Computed values

Au4Al3 (space group I4/mmm) was studied in r2SCAN meta-GGA, where its electron-phonon coupling strength equals 0.32, its relative contribution of the three lowest phonon branches to λ equals 56 %, its critical temperature for superconductivity equals 0.00 K, its anisotropic superconducting transition temperature equals 0.00 K, its phonon-enhanced Sommerfeld coefficient equals 2.9 mJ/(K² mol of formula units) and its electronic density of states N(EF) for both spin directions equals 0.13 per eV per atom.

Within r2SCAN meta-GGA, Zr3GaC (space group Cmcm) is found to have an electron-phonon coupling strength of 0.44, a relative contribution of the three lowest phonon branches to λ of 25 %, a critical temperature for superconductivity of 0.68 K, an anisotropic superconducting transition temperature of 0.76 K, a McMillan Tc of 0.77 K and an Allen-Dynes superconducting critical temperature of 0.79 K.

Within r2SCAN meta-GGA, NaPt3B (space group P6/mmm) is found to have an electron-phonon coupling strength of 0.21, a relative contribution of the three lowest phonon branches to λ of 31 %, a critical temperature for superconductivity of 0.00 K, an anisotropic superconducting transition temperature of 0.00 K, a phonon-enhanced Sommerfeld coefficient of 3.9 mJ/(K² mol of formula units) and an electronic density of states N(EF) for both spin directions of 0.28 per eV per atom.

BaPt2Al5 (space group Immm) was studied in PBEsol+SOC, where its electron-phonon coupling strength equals 0.40, its relative contribution of the three lowest phonon branches to λ equals 20 %, its critical temperature for superconductivity equals 0.30 K, its anisotropic superconducting transition temperature equals 0.38 K, its McMillan Tc equals 0.36 K and its Allen-Dynes superconducting critical temperature equals 0.36 K.

ScRuGa3 (space group Pm-3m) was studied in r2SCAN meta-GGA, where its electron-phonon coupling strength equals 0.31, its relative contribution of the three lowest phonon branches to λ equals 16 %, its critical temperature for superconductivity equals 0.00 K, its anisotropic superconducting transition temperature equals 0.00 K, its phonon-enhanced Sommerfeld coefficient equals 3.8 mJ/(K² mol of formula units) and its electronic density of states N(EF) for both spin directions equals 0.25 per eV per atom.

La2Mg4RhAg (space group Amm2) was studied in r2SCAN meta-GGA, where its electron-phonon coupling strength equals 0.36, its relative contribution of the three lowest phonon branches to λ equals 35 %, its critical temperature for superconductivity equals 0.00 K, its anisotropic superconducting transition temperature equals 0.00 K, its phonon-enhanced Sommerfeld coefficient equals 13 mJ/(K² mol of formula units) and its electronic density of states N(EF) for both spin directions equals 0.52 per eV per atom.

NbAu2 (space group P6/mmm) was studied in PBEsol+SOC, where its electron-phonon coupling strength equals 0.21, its relative contribution of the three lowest phonon branches to λ equals 22 %, its critical temperature for superconductivity equals 0.00 K, its anisotropic superconducting transition temperature equals 0.00 K, its phonon-enhanced Sommerfeld coefficient equals 2.5 mJ/(K² mol of formula units) and its electronic density of states N(EF) for both spin directions equals 0.29 per eV per atom.

Within PBEsol+SOC, HfMo2 (space group Fd-3m) is found to have an electron-phonon coupling strength of 0.28, a relative contribution of the three lowest phonon branches to λ of 19 %, a critical temperature for superconductivity of 0.00 K, an anisotropic superconducting transition temperature of 0.00 K, a phonon-enhanced Sommerfeld coefficient of 4.5 mJ/(K² mol of formula units) and an electronic density of states N(EF) for both spin directions of 0.50 per eV per atom. In experiments on HfMo2 (hP24 (Ni2Mn type), P63/mmc), the superconducting temperature is 0.05 K.